First-principles data

Crystal & Symmetry & Theory & Unit cell volume [Å³] & Number of formula units Z & Volume per atom [Å³] \\
\hline
Th$_{2}$PaIr$_{3}$Pd$_{2}$ & Cmcm & r²SCAN & 656.6 & 4 & 20.52 \\